Calculated properties

Formula, Space group, Functional, Conventional cell volume (8 atoms) [Å³], Volume per atom [Å³]
InB3N2As2, Pmm2, r2SCAN+D3(BJ), 120.8, 15.10